{"compound": "Mg2IrZn3", "space_group": "R-3m", "method": "DFT (r2SCAN)", "real part of the relative permittivity at 633 nm": 0.49, "imaginary part of the dielectric constant at a wavelength of 633 nm": 20}